[GGA-PBEsol] ordered Sc₀.₅Al₀.₅N (#160), +1% strain applied along the [0001] axis: energy relative to the unstrained structure = 1.049 meV atom⁻¹, stress along the uniaxial loading direction (positive for tension) = 2.845 GPa
[HSE06] face-centered cubic aluminum, -3.6% strain applied along the [111] axis (remark: doubtful): energy relative to the unstrained structure = 7.759 meV atom⁻¹
[MACE-MPA-0 (machine-learned potential)] FeAuF₆ (#148), -1.6% (10-10) biaxial strain: energy relative to the unstrained structure = -26.59 meV atom⁻¹, average in-plane normal stress (+ tensile, − compressive) = 0.733 GPa
[r2SCAN+D3(BJ)] Bi₃S₃O₂ (#139), +2.4% (001) biaxial strain: energy relative to the unstrained structure = 14.29 meV atom⁻¹, average in-plane normal stress (+ tensile, − compressive) = 4.490 GPa
[vdW-DF-C09] 8H-zinc sulfide, +1.6% biaxial (11-20) strain at constant perpendicular cell length: energy relative to the unstrained structure = 5.981 meV atom⁻¹, average in-plane normal stress (+ tensile, − compressive) = 2.751 GPa
[EAM (force field)] Ta₂Pd (#129), shear strain of +0.75% between the [001] and [100] directions: energy relative to the unstrained structure = 0.253 meV atom⁻¹, shear stress = 0.619 GPa
[r2SCAN+rVV10] PbAt₂ (#186), uniaxially strained by +2.4% along [11-20], zero transverse strain: energy relative to the unstrained structure = 2.009 meV atom⁻¹, stress along the uniaxial loading direction (positive for tension) = 0.590 GPa
[rev-vdW-DF2] ordered Mo₀.₇₅W₀.₂₅O₃ (#8), +3% (001) biaxial strain: energy relative to the unstrained structure = 15.88 meV atom⁻¹, average in-plane normal stress (+ tensile, − compressive) = 6.352 GPa
[mBEEF] ordered Mg₀.₇₅Zn₀.₂₅O (#156), +0.75% (0001) biaxial strain: energy relative to the unstrained structure = 1.158 meV atom⁻¹, average in-plane normal stress (+ tensile, − compressive) = 1.943 GPa
[GGA-PBEsol] Si₃GeSn₂ (#119), +3% (001) biaxial strain: energy relative to the unstrained structure = 14.28 meV atom⁻¹, average in-plane normal stress (+ tensile, − compressive) = 2.979 GPa
[GGA-PBEsol] GaAl4AsSb4 (R3m), -3% biaxial strain in the (0001) plane: energy relative to the unstrained structure = 19.25 meV atom⁻¹, average in-plane normal stress (+ tensile, − compressive) = -3.834 GPa
[vdW-DF-cx] BaSiF₆ (barium hexafluorosilicate) (#225), +4.5% biaxial (001) strain at constant perpendicular cell length: energy relative to the unstrained structure = 27.72 meV atom⁻¹, average in-plane normal stress (+ tensile, − compressive) = 4.181 GPa
[PET-OMat-S (machine-learned potential)] cubic double perovskite strontium aluminum tantalate, -2.4% strain applied along the [001] axis: energy relative to the unstrained structure = 5.449 meV atom⁻¹, stress along the uniaxial loading direction (positive for tension) = -6.176 GPa
[SevenNet-l3i5 (machine-learned potential)] HfNb₃In₂ (#1), -3% biaxial (001) strain at constant perpendicular cell length: energy relative to the unstrained structure = 33.17 meV atom⁻¹, average in-plane normal stress (+ tensile, − compressive) = -9.658 GPa
[r2SCAN+D3(BJ)] α-beryllium oxide, +2% (10-10) biaxial strain: energy relative to the unstrained structure = 8.021 meV atom⁻¹, average in-plane normal stress (+ tensile, − compressive) = 9.717 GPa
[GFN1-xTB (tight binding)] GaAl₂As₃ (#156), +2.4% (0001) biaxial strain: energy relative to the unstrained structure = 9.504 meV atom⁻¹, average in-plane normal stress (+ tensile, − compressive) = 2.715 GPa